At the r2SCAN+U+rVV10 level, Cr(BF4)2 (C2/m) shows a density of 3.00 g/cm³.
At the r2SCAN+U level, TaMo2O6 (P4_2nm) shows a density of 7.30 g/cm³ and an energy above competing phases of 16 meV/atom.
According to r2SCAN+rVV10, amorphous Sb8Te82Se10 (remark: a learned potential made the glass) has a density of 5.709 g/cm³, a Young's modulus of 19.565 GPa, a mean coordination of 2.413, a mean bond length of 2.825 Å and a formation energy of 0.087 eV/atom.
At the r2SCAN meta-GGA level, NbMoRu2Co2 (P-6m2) (1/1 SL) shows a density of 10.57 g/cm³, a mean distance to the nearest neighbour of 2.466 Å, a lattice constant a of 4.184 Å, a lattice constant c of 5.271 Å, a mean distance from Mo to its 11 nearest neighbours of 2.630 Å and a mean distance from Nb to its 11 nearest neighbours of 2.648 Å.
At the r2SCAN+rVV10 level, TlHo3(AsO4)4 (Pmmn) shows a density of 6.78 g/cm³ and an energy above competing phases of 17 meV/atom.
At the r2SCAN+rVV10 level, amorphous 70.9In2O3-29.1SnO2 (mol%) (remark: a learned potential made the glass) shows a density of 6.87 g/cm³.
At the r2SCAN+rVV10 level, amorphous 62.8ZrO2–24.5HfO2–6.4La2O3–6.4TiO2 (mol%) (remark: a learned potential made the glass) shows a density of 6.564 g/cm³, a Young's modulus of 136.421 GPa, a mean coordination of the cations of 6.734, a mean bond length of 2.178 Å and a formation energy of -3.687 eV/atom.
At the r2SCAN meta-GGA level, InGaAl2Sb4 (P-42m) shows a density of 4.903 g/cm³, a mean distance to the nearest neighbour of 2.696 Å, a lattice constant a of 6.269 Å, a lattice constant c of 6.252 Å and a mean distance from the Sb site to its 4 nearest neighbours of 2.713 Å.
At the r2SCAN meta-GGA level, Ag3Ge5As6 (I-43m) shows a density of 6.11 g/cm³, an energy above competing phases of 19 meV/atom and a cohesive energy of 3.25 eV/atom.
Experimentally, K2LiAlH6 (R-3m) has a density of 1.571 g/cm³. According to HSE06 hybrid DFT, K2LiAlH6 (Fm-3m) has a density of 1.663 g/cm³, a mean distance to the nearest neighbour of 2.008 Å, a lattice constant a of 7.786 Å and a mean distance from the K site to its 12 nearest neighbours of 2.758 Å.
According to r2SCAN meta-GGA, Cr5Si2B6 (Amm2) has a density of 5.33 g/cm³, an energy above competing phases of 58 meV/atom, a cohesive energy of 5.21 eV/atom and a states at Fermi level of 0.43 per eV per atom.
At the r2SCAN meta-GGA level, TiNb4S4 (Cm) shows a density of 5.90 g/cm³, an energy above competing phases of 20 meV/atom, a cohesive energy of 5.82 eV/atom and a states at Fermi level of 0.39 per eV per atom.
At the r2SCAN meta-GGA level, FeAs3 (Im-3) shows a density of 6.49 g/cm³, an energy above competing phases of 17 meV/atom, a cohesive energy of 3.40 eV/atom and a states at Fermi level of 0.11 per eV per atom.
At the r2SCAN+rVV10 level, CuAl2AsSe2 (I-4m2) shows a density of 4.45 g/cm³, an energy above competing phases of 13 meV/atom and a cohesive energy of 4.03 eV/atom.
At the r2SCAN+rVV10 level, KTlO2 (R-3m) shows a density of 7.39 g/cm³, an energy above competing phases of -149 meV/atom and a cohesive energy of 3.49 eV/atom.
At the r2SCAN+U level, CuFe3O6 (Ia-3) shows a density of 5.29 g/cm³ and an energy above competing phases of 68 meV/atom.
At the r2SCAN meta-GGA level, 1T-LiTiS2 (P-3m1) shows a density of 3.06 g/cm³, an energy above competing phases of -31 meV/atom, a cohesive energy of 4.68 eV/atom and a states at Fermi level of 0.31 per eV per atom.
At the r2SCAN+rVV10 level, Sn3TeS5 (P31m) shows a density of 4.76 g/cm³, an energy above competing phases of 32 meV/atom and a cohesive energy of 3.58 eV/atom.
According to r2SCAN+rVV10, amorphous Ge13Te55Se32 (remark: a learned potential made the glass) has a density of 5.10 g/cm³.
According to r2SCAN meta-GGA, langasite-type Ca3Ga2Ge4O14 has a density of 4.59 g/cm³, an energy above competing phases of 62 meV/atom and a cohesive energy of 5.21 eV/atom.
According to r2SCAN meta-GGA, ZnCd3Te4 (R3m) has a density of 5.648 g/cm³, a mean distance to the nearest neighbour of 2.766 Å, a lattice constant a of 4.554 Å, a lattice constant c of 44.85 Å and a mean distance from the Zn site to its 4 nearest neighbours of 2.717 Å.
Experiment gives VSbO4 (P42/mnm) a density of 5980 kg/m³. At the r2SCAN meta-GGA level, VSbO4 (I4_1/a) shows a density of 5.46 g/cm³ and a cohesive energy of 5.07 eV/atom.
At the r2SCAN+rVV10 level, amorphous 34.2In2O3–38.9SnO2–16.1ZnO–10.7GeO2 (mol%) (remark: a learned potential made the glass) shows a density of 6.49 g/cm³.
According to r2SCAN meta-GGA, ordered LaAs0.8P0.2 (R-3m) has a density of 5.793 g/cm³, a mean distance to the nearest neighbour of 3.081 Å, a lattice constant a of 4.364 Å, a lattice constant c of 53.44 Å and a mean distance from the P site to its 6 nearest neighbours of 3.052 Å.